Task: estimate the r2SCAN+rVV10 result for Cs2MoOBr5 [I4mm] (remark: doubtful: it includes the strain energy of another functional's geometry).
Answer: formation energy -1.75 eV per atom